formula, symmetry, method, remark, total spin moment [μB/formula unit]
VMoCl4F2, C2/m, r2SCAN+U, -, 0.00
cerium orthoniobate, I4₁/amd, r2SCAN meta-GGA, the magnetic order is undecided, 1.00
Zn2BeSe3, Imm2, r2SCAN+rVV10, -, 0.00
Sc₈Ni₂Zn, C2/m, r2SCAN meta-GGA, -, 0.00